Simulation summary

HSE06 gives KHo2CuSe4 [Cmcm] an electronic permittivity of 6.18, a refractive index of 2.49, a birefringence of 0.160, a reflectance below the gap of 0.182 and an electronic polarisability of 30.0 Å³ per formula unit.
r2SCAN predicts that Sn-119 Mossbauer data on FeSn3(PO4)6 [R3] has a mean isomer shift against CaSnO3 or SnO2 of -0.36 mm/s.
r²SCAN+rVV10 predicts that RbKLi2Te2 [P4mm] has an electron density of states mass of 0.27 m_e, an effective density of conduction states at 300 K of 3.6e+18 per cm³, a distance to the next conduction band of 0.47 eV, a hole mass of 1.1 m_e, a hole density of states mass of 3.5 m_e and an effective density of valence states at 300 K of 1.6e+20 per cm³.
r2SCAN gives Mg2NiPdGa4 [Amm2] a unscreened plasma energy of free electrons of 5.88 eV, a least unscreened plasma energy over polarisations of 4.66 eV, a lowest plasmon of 14.54 eV, a plasmonic quality −ε1/ε2 at 633 nm of 0.28, a sunlight absorbed by an opaque piece of 33 % and a daylight through a 10 nm film of 25 %.
PBEsol predicts that La2Hf2O5Se2 [I4/mmm] has a lowest optical phonon at the zone centre (negative if imaginary) of 44.63 cm⁻¹.
r²SCAN+rVV10 predicts that C20H14N6PdS4 [P-1] has an energy above hull of 277 meV/atom, a cohesive energy of 5.08 eV/atom and a density of 1.85 g/cm³.
r2SCAN predicts that Mg2RuRhAs2 [Ibam] has a field gradient Vzz (Mg) of -1.38 ×10²¹ V/m², a field gradient's asymmetry (Mg) of 0.03, a quadrupole coupling size (Mg) of 6.63 MHz, a highest NQR line (Mg) of 1.99 MHz, a field gradient Vzz (Ru) of -3.34 ×10²¹ V/m² and a field gradient's asymmetry (Ru) of 0.12.
r²SCAN+SOC predicts that W3Te2Se4 [P-6m2] (remark: The undoped crystal's own electrons and holes change the coefficient by 10 μV/K or more up to 10¹⁸ per cm³ at 600 K and up to 10¹⁹ at 900 K, and the second set's often at heavier doping and lower temperature too. Those values, of which some even have their sign reversed, hang on the gap, and on giving electrons and holes the same relaxation time. r2SCAN usually makes a gap too narrow. HSE06 gives these bands a gap of 0.77 eV) has a undoped Seebeck coefficient with scattering by density of states (300 K) of 186 μV/K and a undoped Seebeck coefficient with scattering by density of states (600 K) of 69 μV/K.